We ran G0W0@r2SCAN on monoclinic CsDy(C2O4)(SO4)·H2O [P21/c] (remark: 4f levels left out) and found that its computed smallest vertical QP gap minus fundamental QP gap (G₀W₀ without e–h interaction) is 0.00 eV.